Computed values

MgNiP in F-43m, No. 216
functional: DFT (r2SCAN)
magnetic moment: 0.00 μB/formula unit

Ni3Zn in I4/mmm, No. 139
functional: DFT (LDA)
magnetic moment per formula unit: 0.86 μB

KCu3S3 in P4/nmm, No. 129
functional: DFT (r2SCAN)
net magnetic moment: 0.00 μB per formula unit

delta-GeS2 in I41/acd, No. 142
functional: r2SCAN+rVV10
net moment: 0.00 μB per formula unit

Sc3C4 in P4/mmm, No. 123
functional: DFT (r2SCAN)
total spin moment: 0.00 μB/formula unit

CsGe2I5 in C2/m, No. 12
functional: r2SCAN+rVV10
total spin moment: 0.00 μB/formula unit

Sc2InN2 in R3m, No. 160
functional: DFT (r2SCAN)
net magnetic moment: 0.00 μB/formula unit

Mn6AgZnN2 in P4/mmm
functional: DFT-PBEsol
remark: another spin order may be lower
net magnetic moment per formula unit: 10.55 μB

Ti2TaVN6 in P2221, No. 17
functional: DFT (r2SCAN)
net moment per formula unit: 0.00 μB

sphalerite-type CuF
functional: vdW-DF3-opt2
net magnetic moment: 0.00 μB/formula unit

Sr2Pt in Fm-3m, No. 225
functional: r2SCAN+rVV10
net moment per formula unit: 0.00 μB

Ca2HfO4 in Pbam, No. 55
functional: r2SCAN0
magnetic moment per formula unit: 0.00 μB

Rh2FeAl in Fm-3m
functional: DFT (r2SCAN)
net moment per formula unit: 4.53 μB

RuZn8Ge7As12P4 in P1, No. 1
functional: DFT (r2SCAN)
total spin moment: 0.00 μB per formula unit

K2PbI4 in Cmmm, No. 65
functional: HSEsol
total magnetic moment: 0.00 μB per formula unit

FeCrO3 in R3c, No. 161
functional: PBE+U
net moment: 0.00 μB/formula unit

K2MnRhH6 in Fm-3m, No. 225
functional: DFT (r2SCAN)
net magnetic moment: 0.00 μB per formula unit

MgFeNi2C in P4/mmm, No. 123
functional: hybrid DFT (HSE06)
remark: other calculations of this phase find no net moment
net moment per formula unit: 1.85 μB

Ba3SnSe4Cl2 in Cmc21, No. 36
functional: DFT (r2SCAN)
net magnetic moment per formula unit: 0.00 μB

perovskite SrCrO3
functional: DFT (r2SCAN)
magnetic moment per formula unit: 0.00 μB

Li2Fe2(PO4)(P2O7) in P1, No. 1
functional: r2SCAN+U
magnetic moment: 0.00 μB per formula unit

BaCdSbH in Pmn21, No. 31
functional: DFT (r2SCAN)
total spin moment per formula unit: 0.00 μB

Mg3P2 in Ia-3, No. 206
functional: DFT (r2SCAN)
total spin moment per formula unit: 0.00 μB

AsFe2SbO6 in R3m
functional: LDA+U
remark: not the ground state
total magnetic moment: 10.0 μB/formula unit

Li2UF6 in P31m, No. 157
functional: hybrid DFT (HSE06)
total magnetic moment: 0.00 μB per formula unit

KNaGdTaO5 in P4/nmm, No. 129
functional: DFT (r2SCAN)
remark: the magnetic order is undecided
magnetic moment: 7.00 μB per formula unit

PrMnCo4 in P63/mmc, No. 194
functional: DFT (r2SCAN)
remark: 4f moments left out
magnetic moment per formula unit: 9.52 μB

SbBS3 in P213, No. 198
functional: DFT (r2SCAN)
total spin moment: 0.00 μB/formula unit

ScIrCoSn in F-43m, No. 216
functional: PBEsol+SOC
remark: other calculations of this phase find no net moment
net moment per formula unit: 1.02 μB

Fe3CoPt3Ni5 in Pmm2, No. 25
functional: DFT (r2SCAN)
remark: another spin order may be lower
total magnetic moment: 16.14 μB per formula unit

PdCo2PtGe2 in P-6m2, No. 187
functional: DFT-PBE
remark: another spin order may be lower
magnetic moment: 2.57 μB/formula unit

Sc2Au2Sn in P4/mbm
functional: DFT (r2SCAN)
total magnetic moment: 0.00 μB/formula unit